Task: estimate the DFT (r2SCAN) result for GeSiO4 in P3_121, #152.
Answer: thermal pressure at 300 K (a) 1.0 MPa/K, thermal pressure at 300 K (b) 1.0 MPa/K and thermal pressure at 300 K (c) 0.75 MPa/K

Q: What does MS2 give for WV3N4 in Pmm2, #25 (cell parameters taken from WMo3N4)?
A: The density of states within about 0.2 eV of the Fermi level is 0.435 states/eV per atom.

Q: What does DFT (r2SCAN) give for CaPuO2I in P2_1/m, #11?
A: The calculated band gap is 0.68 eV.

Q: What does v2-sregTM give for a sheet of Pb2Bi2S5 in P-3m1 (1 layer)?
A: The surface electron affinity is 5.22 eV.

Q: What does r2SCAN with HSE06 band edges give for a vacancy on the Na sublattice in Na2MgSi5O12 pyroxene (Wyckoff position 2e (0, 0.05, 0.25), at the chemical potential limit most favorable to the defect) (remark: further charges may be stable)?
A: The formation energy with Fermi level in mid gap is 0.12 eV.

Task: estimate the DFT (r2SCAN) result for Sr2BiScO6 in P21/c.
Answer: elastic constant (C46) 0.9 GPa

Task: estimate the r2SCAN+rVV10 result for ZnPtF6 in R-3, #148.
Answer: calculated least direct gap 2.77 eV

Task: estimate the r2SCAN with HSE06 band edges result for a vacancy on the Bi sublattice in Bi10Mo3O24 in C2, #5 (4c position, (x, y, z) = (0.24, 0.48, 0.81)) (remark: further charges may be stable).
Answer: unpaired electrons (charge +1) 2 and unpaired electrons (charge -3) 0.00

Q: What does DFT (r2SCAN) give for BaMg2PtGa in P4/mmm?
A: The field gradient Vzz (Mg) is -4.57 ×10²¹ V/m², the quadrupole coupling size (Mg) is 22.0 MHz, the highest NQR line (Mg) is 6.46 MHz and the field gradient Vzz (Ga) is -18.6 ×10²¹ V/m².

Q: What does DFT (r2SCAN) give for MoWSi4 in P4/nmm, #129 (+1% equibiaxial strain in (001))?
A: The lattice constant a is 3.241 Å, the lattice constant c is 15.57 Å, the density is 7.961 g/cm³, the mean distance to the nearest neighbour is 2.579 Å, the shortest distance from Mo to its first shell of neighbours is 2.606 Å and the longest distance from Mo to its first shell of neighbours is 2.626 Å.

Task: estimate the DFT (r2SCAN) result for LiLa2PuS5 in Cmc21.
Answer: mean electron effective mass 0.61 m_e

Q: What does r2SCAN+rVV10 give for SrCaP2 in P-62m, #189?
A: The volume is 26.0 Å³/atom.

Task: estimate the DFT (r2SCAN) result for scheelite-type SrZnF4.
Answer: static dielectric constant 10.5

Q: What does DFT (r2SCAN) give for NiSbO4 in I4_1md, #109?
A: The volume is 10.5 Å³/atom.

Task: estimate the DFT (PBEsol) result for Fe3Rh in Fm-3m.
Answer: elastic Debye temperature 454.0 K

Q: What does r2SCAN+rVV10 give for C2H6Te2 in C2/c, #15?
A: The calculated least direct gap is 1.58 eV and the calculated band gap with spin-orbit coupling is 1.58 eV.

Task: estimate the DFT (r2SCAN) result for V2Au3 in P4/nmm, #129.
Answer: electrons per atom (filled shells, V 3d) 3.9, band centre from the Fermi level (filled shells, V 3d) -1.68 eV, electrons per atom (filled shells, Au 5d) 9.6 and band centre from the Fermi level (filled shells, Au 5d) -5.16 eV

Q: What does hybrid DFT (HSE06) give for BaSrCaMgSi2O8 in P3m1?
A: The calculated least direct gap is 6.68 eV and the calculated band gap with spin-orbit coupling is 6.63 eV.

Q: What does DFT (r2SCAN) give for Sc2ZrInB in P4/mmm, #123?
A: The permittivity at 633 nm (ε1) is 9.7 and the permittivity at 633 nm (ε2) is 14.

Task: estimate the r2SCAN+rVV10 result for PdTeS in P3m1.
Answer: states at the Fermi level per eV per atom of its element (Pd 4d) 0.27, states at the Fermi level per eV per atom of its element (Te 5s) 0.026, states at the Fermi level per eV per atom of its element (Te 5p) 0.49 and states at the Fermi level per eV per atom of its element (S 3p) 0.28

Task: estimate the rVV10 result for In2Sb2S3Se3 in R3m, #160 (-1% equibiaxial strain in (0001)).
Answer: energy relative to the unstrained cell 1.597 meV/atom and mean in-plane stress, positive in tension -1.002 GPa

Task: estimate the DFT (r2SCAN) result for Ti6Pd7Al16 in Fm-3m.
Answer: field gradient Vzz (Ti) 1.65 ×10²¹ V/m², field gradient's asymmetry (Ti) 0.00, quadrupole coupling size (Ti) 9.83 MHz and highest NQR line (Ti) 2.11 MHz

Task: estimate the r2SCAN with HSE06 band edges result for N incorporated on the O sublattice in tetragonal lead titanate (2c position, (x, y, z) = (0.5, 0, 0.35)).
Answer: transition level above valence band (+3/+2) 0.33 eV and transition level below conduction band (+3/+2) 2.73 eV

Task: estimate the DFT (r2SCAN) result for Na2Hg(HF2)F4 in Pnnm.
Answer: volume 13.3 Å³/atom

Task: estimate the r2SCAN+rVV10 result for CuGaS2 (110) covered by rhombohedral LaAlO3 (11-20).
Answer: work of separation 1.34 J/m², shortest distance across 1.89 Å and interface dipole -1.33 eV

Q: What does DFT (r2SCAN) give for BaSrScSbO6 in Cm, #8 (remark: doubtful: the cell and its end members may not have kept one structure)?
A: The energy of mixing from Sr2ScSbO6 and Ba2ScSbO6 in the C2/m structure is 11.41 meV/atom.

Q: What does HISS+SOC give for TaNbO4 in R3m, #160?
A: The density of states within about 0.2 eV of the Fermi level is 0.743 states/eV per atom.

Q: What does r2SCAN+rVV10 give for NaCa2AcS4 in P2/m, #10?
A: The energy above hull is 27 meV/atom, the cohesive energy is 4.98 eV/atom, the density is 3.84 g/cm³ and the formation energy with spin-orbit coupling is -2.270 eV/atom.

Task: estimate the DFT (r2SCAN) result for Mg4GeSi in P4/mmm, #123.
Answer: mean on site force constant (Mg) 74 N/m, mean on site force constant (Ge) 112 N/m and mean on site force constant (Si) 114 N/m

Task: estimate the r2SCAN+rVV10 result for Tl3PuSb2Te6 in C2/m, #12.
Answer: band centre from the valence band top (filled shells, Te 5p) -2.31 eV

Task: estimate the DFT (r2SCAN) result for the (001) surface of L10 FeNi in P4/mmm (ending in Fe over Ni).
Answer: work function 4.70 eV

Q: What does DFT (r2SCAN) give for Zr2PtAl3 in Cmmm, #65?
A: The volume is 17.6 Å³/atom.